Computed values

| Crystal | Space group | Method | Result |
|---|---|---|---|
| Rb₂BaNpS₄ | P2/m, monoclinic | r2SCAN+rVV10 | electron mass (along b) 5.0 m_e; electron mass (at 3° from a) 10 m_e; electron mass (at 3° from the normal to the ab plane) 45 m_e |
| K₃MnSc₃Se₈ | R3̄m, rhombohedral | r2SCAN+rVV10 | electron mass (in the ab plane) 0.66 m_e; electron mass (along c) 2.6 m_e |
| NiRhTaO₆ | P4₂nm, tetragonal | r2SCAN+U | electron mass (in the ab plane) 2.6 m_e |
| C₁₀H₈O₈Zn | C2/c, monoclinic | r2SCAN+rVV10 | electron mass (along b) 1.4 m_e; electron mass (at 3° from the normal to the bc plane) 36 m_e |
| Pb₂CdO₂Cl₂ | C2/m, monoclinic | r2SCAN+rVV10 | electron mass (at 6° from a) 0.38 m_e; electron mass (along b) 0.46 m_e; electron mass (at 6° from the normal to the ab plane) 1.2 m_e |
| C₁₆H₂₀FeLiN | P1̄, triclinic | r2SCAN+rVV10 | electron mass (at 13° from the normal to the bc plane) 6.9 m_e; electron mass (at 9° from b) 14 m_e; electron mass (at 6° from the normal to the ab plane) 24 m_e |
| C₁₃H₁₀BrF₃N₂O₂ | P1̄, triclinic | r2SCAN+rVV10 | electron mass (at 15° from the normal to the ac plane) 3.9 m_e; electron mass (at 16° from a) 6.3 m_e; electron mass (at 9° from the normal to the ab plane) 25 m_e |
| C4H6K2MoO11 | P21 | r2SCAN+U+rVV10 | electron mass (along c) 25 m_e |
| RbK₂DyV₂O₈ | P3̄m1, trigonal | r²SCAN | electron mass (in the ab plane) 1.4 m_e; electron mass (along c) 3.5 m_e |
| SrSnS2 | Cm | r2SCAN+rVV10 | electron mass (along b) 0.11 m_e; electron mass (at 5° from the normal to the bc plane) 0.21 m_e; electron mass (at 5° from c) 0.77 m_e |
| Ba₃LaInSe₆ | R3̄c, rhombohedral | r2SCAN+rVV10 | electron mass (in the ab plane) 0.42 m_e; electron mass (along c) 0.32 m_e |
| YMnInSe₃ | Cmcm, orthorhombic | r2SCAN+rVV10 | electron mass (along c) 1.1 m_e; electron mass (along b) 2.5 m_e; electron mass (along a) 3.1 m_e |
| MgBe₂N₂ | P3̄m1, trigonal | r²SCAN | electron mass (in the ab plane) 0.47 m_e; electron mass (along c) 1.4 m_e |
| Sr₃CaO₄ | Cmmm, orthorhombic | r²SCAN | electron mass (along b) 0.50 m_e; electron mass (along c) 0.60 m_e; electron mass (along a) 0.61 m_e |
| LaYIrO₆ | P3̄1c, trigonal | r²SCAN | electron mass (in the ab plane) 1.5 m_e; electron mass (along c) 1.5 m_e |
| CuCr₂PaO₈ | I4̄m2, tetragonal | r2SCAN+U | electron mass (in the ab plane) 3.5 m_e; electron mass (along c) 0.91 m_e |
| AgMnP₂O₇ | P2₁/c, monoclinic | r2SCAN+U | electron mass (at 11° from the normal to the ab plane) 4.0 m_e; electron mass (along b) 8.1 m_e; electron mass (at 11° from a) 11 m_e |
| NaMn(SeO₄)₂ | C2/m, monoclinic | r²SCAN | electron mass (along b) 4.3 m_e; electron mass (along a) 16 m_e |
| FrTl3Br8 | P-3m1 | r2SCAN+rVV10 | electron mass (in the ab plane) 0.29 m_e; electron mass (along c) 2.4 m_e |
| Mg₂ScO₂(BO₃) | Pbam, orthorhombic | r²SCAN | electron mass (along c) 0.70 m_e; electron mass (along b) 8.0 m_e; electron mass (along a) 8.3 m_e |
| Na₂(HPO₃F)₂·5H₂O | C2/c, monoclinic | r2SCAN+rVV10 | electron mass (at 3° from c) 0.54 m_e; electron mass (along b) 0.55 m_e; electron mass (at 3° from the normal to the bc plane) 0.58 m_e |
| EuMgF₄ | Cmcm, orthorhombic | r²SCAN | electron mass (along b) 0.51 m_e; electron mass (along c) 0.60 m_e; electron mass (along a) 0.63 m_e |
| Rb3AgPu2O9 | P-3m1 | r²SCAN | electron mass (in the ab plane) 3.4 m_e; electron mass (along c) 12 m_e |
| CaO₂ | Pna2₁, orthorhombic | r²SCAN | electron mass (along c) 1.1 m_e; electron mass (along a) 5.6 m_e; electron mass (along b) 7.7 m_e |